Calculated properties

Compound	Space group	Case	Method	Result
MgCdZnSe<sub>3</sub>	Imm2	(010) slab, 8.3-Å-thick slab	HSE06	mean distance to the nearest neighbour 2.494 Å; distance between the film's outermost nuclei 6.750 Å; shortest distance between two atoms 2.416 Å
FeCu<sub>2</sub>Ga<sub>4</sub>	I4/mmm	at the lattice parameters of FeCu<sub>2</sub>Al<sub>4</sub>	r²SCAN	mean distance to the nearest neighbour 2.461 Å; mean distance from the Ga site to its 11 nearest neighbours 2.663 Å
LaNi3Cu2	P6/mmm	+2.4% biaxial strain in the (0001) plane, other dimensions held	r²SCAN	mean distance to the nearest neighbour 2.553 Å; shortest distance from Cu to its first shell of neighbours 2.466 Å; longest distance from Cu to its first shell of neighbours 2.466 Å
TiPt<sub>8</sub>	-	(100) slab, t ≈ 8 Å, outermost Pt atoms replaced with Ni	PBEsol	mean distance to the nearest neighbour 2.511 Å; height between the outermost atoms 6.399 Å; distance from a replaced site to the nearest atom of the rest of the film 2.454 Å
TiSn2TaS8	P2/m	sheet, 2 layers	r2SCAN+D3(BJ)	mean distance to the nearest neighbour 2.469 Å; height between the outermost atoms 8.790 Å; mean spacing of the layers 5.833 Å
YScTi<sub>2</sub>V<sub>2</sub>Ir<sub>4</sub>	C222	(001) in-plane biaxial strain of -4.5%, no out-of-plane cell relaxation	r²SCAN	mean distance to the nearest neighbour 2.533 Å; shortest distance from V to its first shell of neighbours 2.394 Å; longest distance from V to its first shell of neighbours 2.406 Å
pre-perovskite PbTiO3	I4/m	-3.6% uniaxial strain along [001], other dimensions held	r²SCAN	mean distance to the nearest neighbour 1.909 Å; shortest distance from Pb to its first shell of neighbours 2.248 Å; longest distance from Pb to its first shell of neighbours 2.552 Å
TiZr<sub>2</sub>V	F-43m	at the lattice parameters of TiNb<sub>2</sub>V	r²SCAN	mean distance to the nearest neighbour 2.783 Å; mean distance from the Zr site to its 8 nearest neighbours 2.783 Å
Sc<sub>3</sub>RhPd<sub>2</sub>Ga<sub>3</sub>	P-62m	(10-10) slab, 19.0-Å-thick slab	r²SCAN	mean distance to the nearest neighbour 2.656 Å; distance between the film's outermost nuclei 17.15 Å; shortest distance between two atoms 2.590 Å
Na<sub>2</sub>LiSbSe<sub>4</sub>	I-4	at the lattice parameters of Na<sub>2</sub>LiPSe<sub>4</sub>	r²SCAN	mean distance to the nearest neighbour 2.613 Å; mean distance from the Sb site to its 4 nearest neighbours 2.473 Å
Sc<sub>3</sub>Ir<sub>2</sub>Ni	P4/mmm	(101) slab, 6.0-Å-thick slab	r²SCAN	mean distance to the nearest neighbour 2.545 Å; distance between the film's outermost nuclei 5.308 Å; shortest distance between two atoms 2.289 Å
VAlO<sub>3</sub>	P6<sub>3</sub>/mmc	magnetic ordering: 90° spiral	PBEsol	mean distance to the nearest neighbour 1.889 Å